compound	space group	theory	result
FeCo$_3$	Cmmm, no. 65	GGA-PBEsol	cell volume V (8 atoms) 85.71 Å³; volume per atom 10.71 Å³
Ba2GaSe4	P21/m	r2SCAN+rVV10	cell volume V 416.1 Å³; number of atoms in the cell 14
Sr$_5$Bi$_2$Te$_2$	Cmcm, no. 63	r2SCAN+rVV10	cell volume V 1450 Å³; number of formula units Z 4
MgBeZn$_2$Se$_4$	R3m, no. 160	r²SCAN	cell volume V (hexagonal axes) 532.7 Å³; number of formula units Z 3
FeCo$_2$Pt$_6$Ni$_3$	C2/m, no. 12	EAM (force field)	cell volume V 305.6 Å³; number of atoms in the cell 24
CdMgO2	I-42d	GGA-PBEsol	cell volume V 221.8 Å³; number of formula units Z 4; volume per atom 13.86 Å³
RuCo	P3m1, no. 156	GGA-PBEsol	cell volume V (16 atoms) 190.5 Å³
LaYSc$_2$Au$_4$In$_4$	C2/m, no. 12	GGA-PBEsol	cell volume V 523.2 Å³; number of formula units Z 2
MoAlB MAB phase	Cmcm, no. 63	LDA	cell volume V (Z = 4) 134.9 Å³; volume per atom 11.24 Å³
Hf$_3$Bi$_2$N$_2$	R-3m, no. 166	r2SCAN+D4	cell volume V (hexagonal axes) 383.9 Å³; number of atoms in the cell 21
RuAl3	P42/mnm	r²SCAN	cell volume V (Z = 4) 276.2 Å³
ZnHg4Se4Te	I-4m2	r²SCAN	cell volume V 583.4 Å³; number of atoms in the cell 20
WRuN	P4/nmm, no. 129	r2SCAN+rVV10	cell volume V (6 atoms) 68.53 Å³; volume per atom 11.42 Å³
RaCuAl$_4$Si$_2$	R-3m, no. 166	r²SCAN	cell volume V (hexagonal axes) 513.8 Å³; number of formula units Z 3; volume per atom 21.41 Å³
ZnLi$_3$	Pm-3m, no. 221	PET-OMAD-S (machine-learned potential)	cell volume V 64.46 Å³; number of formula units Z 1; volume per atom 16.11 Å³
FeSi2	P4/mmm	GGA-PBEsol	cell volume V 36.55 Å³; number of formula units Z 1
BaCa$_2$Bi$_2$	Pnma, no. 62	r2SCAN+rVV10	cell volume V (Z = 4) 704.4 Å³
CaSn	Cmcm, no. 63	GGA-PBE	cell volume V (Z = 4) 246.1 Å³; volume per atom 30.76 Å³
Ag$_2$S	Cmcm, no. 63	GGA-PBE	cell volume V 271.6 Å³; number of atoms in the cell 12; volume per atom 22.63 Å³
Cu$_2$ZnIn$_2$SeS$_4$	Cm, no. 8	GGA-PBEsol	cell volume V 421.8 Å³; number of formula units Z 2; volume per atom 21.09 Å³
CaNiSb	Pnma, no. 62	GGA-PBE	cell volume V (Z = 4) 251.8 Å³; volume per atom 20.98 Å³
Cs2AuInI6	P4/mmm	MACE-MPA-0 (machine-learned potential)	cell volume V (Z = 1) 438.7 Å³
LiBa$_4$B$_3$N$_6$	R3m, no. 160	r²SCAN	cell volume V (hexagonal axes, 42 atoms) 738.8 Å³; volume per atom 17.59 Å³
MgZn$_3$S$_2$Se$_2$	R3m, no. 160	MACE-MPA-0+D3(BJ) (machine-learned potential)	cell volume V (hexagonal axes) 525.7 Å³; number of formula units Z 3